First-principles data

Mn₃O₄ (Pbcm, #57) by r2SCAN+U -> unit-cell volume 285.6 Å³, number of formula units Z 4
Sr2MgCd (Fm-3m) by DFT (r2SCAN) -> cell volume V 556.3 Å³, number of atoms in the cell 16
TlTaBr₆ (C2/c, #15) by r2SCAN+rVV10 -> cell volume V (Z = 4) 970.9 Å³
LiZnVF₇ (P1̄, #2) by r2SCAN+U -> unit cell volume (Z = 2) 222.6 Å³
MgRh3Al2 (P-3m1) by DFT (r2SCAN) -> cell volume 81.36 Å³, number of atoms in the cell 6, volume per atom 13.56 Å³
Y₅Rh₄In (P4/mmm, #123) by DFT (r2SCAN) -> cell volume 212.9 Å³, number of formula units Z 1
Si₃B₃O₉(BO₃) (P1, #1) by DFT (PBE) -> unit-cell volume 522.9 Å³, number of atoms in the cell 19, volume per atom 27.52 Å³
BeAg₂F₄ (I4̄2m, #121) by DFT (r2SCAN) -> unit-cell volume 192.3 Å³, number of formula units Z 2, volume per atom 13.74 Å³
YFeW₂O₈ (P1̄, #2) by r2SCAN+U -> cell volume (24 atoms) 288.5 Å³, volume per atom 12.02 Å³
SrZrGeO₅ (C2/c, #15) by hybrid DFT (HSE06) -> unit cell volume 452.8 Å³, number of formula units Z 4, volume per atom 14.15 Å³
K₆SiTe (Pmmm, #47) by PET-MAD-S 1.6 (machine-learned potential) -> unit cell volume 449.8 Å³, number of formula units Z 1
ZrN (P6₃/mmc, #194) by DFT-LDA -> unit-cell volume (4 atoms) 46.28 Å³
L21 LuAu₂In by DFT (r2SCAN) -> unit-cell volume 323.7 Å³, number of atoms in the cell 16
CaRhPdAs₂ (I4̄m2, #119) by DFT (r2SCAN) -> unit cell volume 185.0 Å³, number of atoms in the cell 10
Sr₁₀V₆O₂₅ (P6̄, #174) by DFT (r2SCAN) -> conventional cell volume (Z = 1) 653.5 Å³, volume per atom 15.94 Å³
Pd8Te (I4/mmm) by MACE-MPA-0 (machine-learned potential) -> unit-cell volume 287.6 Å³, number of atoms in the cell 18
B2 CdAu by AM05 -> volume of the conventional unit cell (2 atoms) 36.60 Å³
bcc Ru by DFT (PBEsol) -> unit-cell volume 27.29 Å³, number of atoms in the cell 2
Sr₂IrNiO₆ (I4/m, #87) by PET-OMat-S (machine-learned potential) -> unit cell volume (20 atoms) 251.7 Å³
Ga2AlN2P (Cm) by DFT (PBE) -> cell volume V (24 atoms) 340.3 Å³
AuAsTe (C2/m, #12) by DFT (r2SCAN) -> unit-cell volume 307.7 Å³, number of formula units Z 4, volume per atom 25.64 Å³
farringtonite-type Co₃(PO₄)₂ by r2SCAN+U -> volume of the unit cell 320.3 Å³, number of atoms in the cell 26
Mn₂Co₃Sn (Cmmm, #65) by PET-OMat-S (machine-learned potential) -> cell volume V 153.9 Å³, number of formula units Z 2
CoCu₂ (Fm3̄m, #225) by DFT (r2SCAN) -> conventional cell volume (12 atoms) 169.1 Å³